DFT results

## Ag5AuSn2 [Pbam], 119Sn Mössbauer spectrum
DFT (r2SCAN) results
isomer shift against CaSnO3 or SnO2 (Sn): 2.14 mm/s
quadrupole splitting (Sn): -0.04 mm/s

## Tl2SnGeBr6 [P21/c, no. 14], 119Sn Mössbauer spectrum
r2SCAN+rVV10 results
isomer shift against CaSnO3 or SnO2 (Sn): 4.10 mm/s
quadrupole splitting (Sn): -0.09 mm/s
field gradient Vzz (Sn): 1.01 ×10²¹ V/m²
field gradient's asymmetry (Sn): 0.30

## BaCrSn2F8 [P-1, no. 2], 119Sn Mössbauer spectrum
r2SCAN+rVV10 results
isomer shift against CaSnO3 or SnO2 (Sn): 3.53 mm/s
quadrupole splitting (Sn): 1.20 mm/s
field gradient Vzz (Sn): -14.1 ×10²¹ V/m²
field gradient's asymmetry (Sn): 0.39

## 312 MAX phase Zr3SnC2, 119Sn Mössbauer spectrum
DFT (r2SCAN) results
isomer shift against CaSnO3 or SnO2 (Sn): 2.08 mm/s
quadrupole splitting (Sn): 2.60 mm/s
field gradient Vzz (Sn): -31.3 ×10²¹ V/m²
field gradient's asymmetry (Sn): 0.00